Calculated properties

Cu2BeGeSe4 (I-42m) / r²SCAN / interband ε2 (0.5 eV): 2.5 / interband ε2 (0.75 eV): 3.7 / interband ε2 (1 eV): 5.4 / interband ε2 (1.25 eV): 4.0 / interband ε2 (1.5 eV): 4.6 / interband ε2 (2 eV): 3.5
scandium indium oxide (ScInO) (R-3m) / r²SCAN / interband ε2 (3 eV): 9.4 / interband ε2 (5 eV): 4.5
Zr (P63/mmc) / r²SCAN / interband ε2 (3 eV): 15 / interband ε2 (5 eV): 7.4
yttrium scandium gold carbide (Y2ScAuC) (P4/mmm) / r²SCAN / interband ε2 (0.5 eV): 42 / interband ε2 (0.75 eV): 18 / interband ε2 (1 eV): 13 / interband ε2 (1.25 eV): 14 / interband ε2 (1.5 eV): 16 / interband ε2 (2 eV): 13
dysprosium ruthenium silicide (DyRu2Si2) (I4/mmm) / r²SCAN / interband ε2 (3 eV): 10 / interband ε2 (5 eV): 9.0
strontium palladium aluminum silicide (Sr2Pd3Al4Si) (P-4m2) / r²SCAN / interband ε2 (0.5 eV): 72 / interband ε2 (0.75 eV): 46 / interband ε2 (1 eV): 36 / interband ε2 (1.25 eV): 27 / interband ε2 (1.5 eV): 20 / interband ε2 (2 eV): 18
Mn3S4 (Fd-3m) / r²SCAN / interband ε2 (0.5 eV): 37 / interband ε2 (0.75 eV): 12 / interband ε2 (1 eV): 5.1 / interband ε2 (1.25 eV): 5.5 / interband ε2 (1.5 eV): 5.9 / interband ε2 (2 eV): 5.1
Ti3Pd4P4 (Pm) / r²SCAN / interband ε2 (0.5 eV): 32 / interband ε2 (0.75 eV): 34 / interband ε2 (1 eV): 36 / interband ε2 (1.25 eV): 33 / interband ε2 (1.5 eV): 27 / interband ε2 (2 eV): 22
Mg8SnBi2 (C2/m) / r²SCAN / interband ε2 (3 eV): 13 / interband ε2 (5 eV): 2.9
intermetallic Rh4AuZn5 (P4/mmm) / r²SCAN / interband ε2 (0.5 eV): 44 / interband ε2 (0.75 eV): 31 / interband ε2 (1 eV): 26 / interband ε2 (1.25 eV): 17 / interband ε2 (1.5 eV): 17 / interband ε2 (2 eV): 17
intermetallic Ca2La2Pd3 (R-3m) / r²SCAN / interband ε2 (0.5 eV): 49 / interband ε2 (0.75 eV): 49 / interband ε2 (1 eV): 31 / interband ε2 (1.25 eV): 19 / interband ε2 (1.5 eV): 15 / interband ε2 (2 eV): 12
intermetallic Ti2MnFe (P4/mmm) / r²SCAN / interband ε2 (3 eV): 19 / interband ε2 (5 eV): 9.5
lanthanum tin oxide (La5Sn3O) (P63/mcm) / r²SCAN / interband ε2 (0.5 eV): 29 / interband ε2 (0.75 eV): 25 / interband ε2 (1 eV): 21 / interband ε2 (1.25 eV): 17 / interband ε2 (1.5 eV): 14 / interband ε2 (2 eV): 15
intermetallic GdIn3 (Pm-3m) / r²SCAN / interband ε2 (0.5 eV): 84 / interband ε2 (0.75 eV): 29 / interband ε2 (1 eV): 38 / interband ε2 (1.25 eV): 44 / interband ε2 (1.5 eV): 37 / interband ε2 (2 eV): 23
tin tantalum sulfide (SnTaS4) (C2/m) / r2SCAN+rVV10 / interband ε2 (3 eV): 6.5 / interband ε2 (5 eV): 5.9
PbTaSe2 (P-6m2) / r²SCAN / interband ε2 (3 eV): 12 / interband ε2 (5 eV): 12
intermetallic Mg3In5Ga3 (P-62m) / r²SCAN / interband ε2 (3 eV): 6.4 / interband ε2 (5 eV): 2.0
intermetallic ScPd3In2 (P4/mmm) / r²SCAN / interband ε2 (0.5 eV): 28 / interband ε2 (0.75 eV): 36 / interband ε2 (1 eV): 20 / interband ε2 (1.25 eV): 19 / interband ε2 (1.5 eV): 14 / interband ε2 (2 eV): 13
NdMg (Pm-3m) / r²SCAN / interband ε2 (0.5 eV): 24 / interband ε2 (0.75 eV): 28 / interband ε2 (1 eV): 29 / interband ε2 (1.25 eV): 31 / interband ε2 (1.5 eV): 29 / interband ε2 (2 eV): 23
intermetallic Ba4Pt3Au (Pmm2) / r²SCAN / interband ε2 (3 eV): 13 / interband ε2 (5 eV): 5.0
intermetallic Zr2Ti (Cmcm) / r²SCAN / interband ε2 (3 eV): 16 / interband ε2 (5 eV): 8.2
Sr3Au8Bi (R3m) / r²SCAN / interband ε2 (3 eV): 10 / interband ε2 (5 eV): 4.6
NiRh2ZnC (P4/mmm) / r²SCAN / interband ε2 (0.5 eV): 46 / interband ε2 (0.75 eV): 48 / interband ε2 (1 eV): 43 / interband ε2 (1.25 eV): 46 / interband ε2 (1.5 eV): 30 / interband ε2 (2 eV): 24
intermetallic Sc2RhAg (Fm-3m) / r²SCAN / interband ε2 (0.5 eV): 83 / interband ε2 (0.75 eV): 30 / interband ε2 (1 eV): 14 / interband ε2 (1.25 eV): 11 / interband ε2 (1.5 eV): 8.5 / interband ε2 (2 eV): 9.2